Simulation summary

According to r2SCAN, Au1 Cu4 Zn8 (I4/mmm, tetragonal) has an unscreened Drude plasma frequency ħω_p of 5.66 eV, a lowest of the three principal unscreened plasma energies of 5.48 eV, a lowest plasmon energy ħω_pl of 12.70 eV, a plasmonic figure of merit −ε′/ε″ at 633 nm of 0.71, a solar absorptance α_s (opaque) of 25 % and a T_vis of a 10 nm film of 13 %.
At the r2SCAN level, SrCaZn2 (Fm-3m) shows an unscreened Drude plasma frequency ħω_p of 5.20 eV, a lowest plasmon energy ħω_pl of 9.42 eV, a plasmonic figure of merit −ε′/ε″ at 633 nm of 0.44, a solar absorptance α_s (opaque) of 31 %, a T_vis of a 10 nm film of 37 % and an average interband contribution to Im(ε) in the 800–2500 nm range of 21.
According to r2SCAN, Al7 Au2 Ca3 (R-3m, rhombohedral) has an unscreened Drude plasma frequency ħω_p of 4.77 eV, a lowest of the three principal unscreened plasma energies of 3.41 eV, a lowest plasmon energy ħω_pl of 12.86 eV, a plasmonic figure of merit −ε′/ε″ at 633 nm of 0.42, a solar absorptance α_s (opaque) of 34 % and a T_vis of a 10 nm film of 23 %.
At the r2SCAN level, Sc6Ru5 (Immm) shows an unscreened Drude plasma frequency ħω_p of 4.20 eV, a lowest of the three principal unscreened plasma energies of 3.63 eV, a lowest plasmon energy ħω_pl of 10.89 eV, a solar absorptance α_s (opaque) of 43 %, a T_vis of a 10 nm film of 30 % and a hyperbolic spectral bandwidth Δ(ħω) of 0.00 eV.
According to r2SCAN, Ti1 V2 (I4/mmm, tetragonal) has an unscreened Drude plasma frequency ħω_p of 3.81 eV, a lowest plasmon energy ħω_pl of 9.33 eV, a solar absorptance α_s (opaque) of 43 %, a T_vis of a 10 nm film of 22 % and an average interband contribution to Im(ε) in the 800–2500 nm range of 37.
At the r2SCAN level, Au1 Pt1 V6 (Pm-3, cubic) shows an unscreened Drude plasma frequency ħω_p of 2.53 eV, a lowest plasmon energy ħω_pl of 14.22 eV, a plasmonic figure of merit −ε′/ε″ at 633 nm of 0.17, a solar absorptance α_s (opaque) of 35 %, a T_vis of a 10 nm film of 13 % and an average interband contribution to Im(ε) in the 800–2500 nm range of 56.
At the r2SCAN+rVV10 level, Ag3 Au1 Ba2 Bi4 (P-4m2, tetragonal) shows an unscreened Drude plasma frequency ħω_p of 3.98 eV, a lowest of the three principal unscreened plasma energies of 1.76 eV, a lowest plasmon energy ħω_pl of 10.65 eV, a solar absorptance α_s (opaque) of 48 %, a T_vis of a 10 nm film of 26 % and a hyperbolic spectral bandwidth Δ(ħω) of 0.00 eV.
At the r2SCAN level, Ru1 Si2 Y1 (P2_1/m, monoclinic) shows an unscreened Drude plasma frequency ħω_p of 3.79 eV, a lowest of the three principal unscreened plasma energies of 2.88 eV, a lowest plasmon energy ħω_pl of 17.96 eV, a solar absorptance α_s (opaque) of 52 %, a T_vis of a 10 nm film of 32 % and a hyperbolic spectral bandwidth Δ(ħω) of 0.00 eV.